At the r²SCAN level, SrMgAgAl2 [Imm2] (on the lattice of SrMgInAl2) shows an electron-phonon mass enhancement parameter λ of 0.386 and a mean free path of electrons at 300 K of 8.944 nm.